First-principles data

Crystal & Symmetry & Case & Functional & Remark & Result \\
\hline
Sr6ScAlB6O18 & R-3 & Li on the Sr site, growth conditions giving the lowest defect formation energy & r²SCAN with HSE06 band edges & further charges may be stable & formation energy in the 0 charge state with the Fermi level at the valence band maximum 1.83 eV; formation energy in the -1 charge state with the Fermi level at the valence band maximum 3.44 eV \\
SrNb8O14 (strontium niobium oxide) & Pbam & Ni interstitial & DFT-r2SCAN & - & volume change on inserting one Ni atom 11.3 Å3; change in total cell magnetisation on addition of one nickel atom 2.12 Bohr magnetons \\